Simulation summary

InAl7N8 (Cm), free holes; HSE06 with spin–orbit coupling; maximum PF/τ at 300 K 17 ×10¹⁰ W/(m K² s); maximum PF/τ at 600 K 42 ×10¹⁰ W/(m K² s); maximum PF/τ at 900 K 55 ×10¹⁰ W/(m K² s)
InAl3P2As2 (P3m1), neutral As vacancy (next to 3 Al and 1 In), 72-atom cell; AK13; maximum spin magnetic moment on a single atom 0.204 μB
Li2Ca2Si2O7 (P6_122); r²SCAN; band gap pressure coefficient 60.6 meV/GPa; calculated volumetric deformation potential of the energy gap -5.42 eV; calculated logarithmic volume derivative of the minimum direct bandgap -5.49 eV; inverse volume compressibility 89.5 GPa
Ta3NbMoS10 (R3m); r²SCAN+rVV10; Nb-site Vzz -7.95 ×10²¹ V/m²; ηQ(Nb) 0.08; size of the Nb NMR quadrupolar coupling CQ 61.5 MHz; highest NQR transition frequency for Nb 10.2 MHz; Mo-site Vzz -8.71 ×10²¹ V/m²; ηQ(Mo) 0.00
Sr2Pd3AuGe4 (P-4m2); r²SCAN (remark: metallic, and in good metals electrons carry most of the heat); Pugh's ratio B/G 2.98; longitudinal wave velocity 4.04 km s⁻¹; shear-wave speed cs 1.94 km s⁻¹; average acoustic velocity 2.18 km s⁻¹; Debye temp. 239 K; κph,min 0.60 W m⁻¹ K⁻¹
(10-10) Nb2Co3Ge surface (P6_3/mmc), t_film = 4.2 Å; r²SCAN; mean nearest-neighbour distance 2.404 Å; slab thickness d between the centres of the outermost atoms 2.936 Å; shortest interatomic distance 2.323 Å
AgZn6Al (P4/mmm); r²SCAN; 4d-projected electron count per Ag site in the occupied bands 9.8; occupied Ag 4d band center relative to the Fermi level -5.68 eV; 3d-projected electron count per Zn site in the occupied bands 10; occupied Zn 3d band center relative to the Fermi level -7.91 eV; 3p-projected electron count per Al site in the occupied bands 3.3; occupied Al 3p band center relative to the Fermi level -4.38 eV
Na5Nd4Si4O16F (I-4), T = 300 K; r²SCAN; lattice thermal conductivity 1.0 W m⁻¹ K⁻¹; kL (no isotope scattering) 1.0 W m⁻¹ K⁻¹; lattice thermal conductivity including grain-boundary scattering (100 nm grains) 0.95 W m⁻¹ K⁻¹; thermal diffusivity of the lattice 0.42 mm²/s; CV/V 2.39 MJ/(m³ K)